DFT results

1. delta-AuSn (space group P63/mmc), Ru substituting for Au, 1 in 16: MS0 density of states within about 0.4 eV of the Fermi level 0.354 states/eV per atom
2. PuAl3 (space group Pm-3m): vdW-DF-cx+SOC density of states within about 0.4 eV of the Fermi level 1.089 states/eV per atom, largest spin moment on one atom 4.638 μB, largest orbital moment on one atom, in size 1.933 μB
3. B1 Pt3 Sr1 (space group P4mm, No. 99): PBEsol+SOC density of states within about 0.4 eV of the Fermi level 0.379 states/eV per atom
4. Cu2 Sb2 Sn1 Sr1 (space group P-3m1, No. 164), Te-for-Sb substitution, 1 in 8: MVS density of states within about 0.4 eV of the Fermi level 0.187 states/eV per atom
5. Ag1 Fe2 S3 (space group Cmce, No. 64), Cd-for-Ag substitution, 1 in 4: HSE06 hybrid DFT density of states within about 0.4 eV of the Fermi level 0.260 states/eV per atom
6. N6 Ti1 W1 Zr4 (space group P4mm, No. 99), on the lattice of HfZr4TiN6: DFT (PBEsol) density of states within about 0.4 eV of the Fermi level 0.437 states/eV per atom
7. Hf6 Mn1 Zr2 (space group P-62m, No. 189), Ta-for-Zr substitution, 1 in 6: DFT (PBEsol) density of states within about 0.4 eV of the Fermi level 1.131 states/eV per atom
8. Zr2AgIn (space group I4/mmm): r²SCAN+rVV10 density of states within about 0.4 eV of the Fermi level 0.899 states/eV per atom
9. YSi3 (space group I4/mmm), Sn substituting for Si (site 2 of 2), 1 in 24: v2-sregTM density of states within about 0.4 eV of the Fermi level 0.367 states/eV per atom
10. Ga1 Rh1 Ru1 Zr1 (space group F-43m, No. 216), W-for-Zr substitution, 1 in 8: r2SCAN meta-GGA density of states within about 0.4 eV of the Fermi level 0.398 states/eV per atom
11. Ge3 Y5 (space group P63/mcm, No. 193), at 3 GPa: DFT-LDA density of states within about 0.4 eV of the Fermi level 0.632 states/eV per atom
12. Ge11 Sn1 (space group C222, No. 21), neutral vacant Ge site (site 2 of 5), 24-atom cell: revTPSS density of states within about 0.4 eV of the Fermi level 0.213 states/eV per atom